Computed values

At the HSE06 level, Sc on Hf's site in K2HfH6 in P-62m shows a charge-state transition level (+/-) referenced to the VBM of 2.38 eV and a charge-state transition level (+/-) under the CBM of 2.50 eV.
According to r2SCAN+rVV10, Bi2TeSe2(01-18) surface in R-3m (remark: perhaps lowered by a distortion) has a surface energy per unit area of 0.4 J m⁻².
At the HSE12s level, CaMg2Ir in Cmcm shows a calculated energy gap of 0.0 eV.
According to r2SCAN+rVV10, a random alloy of MgTe0.625Se0.375 in P63mc has a volume of 30 Å³ per atom.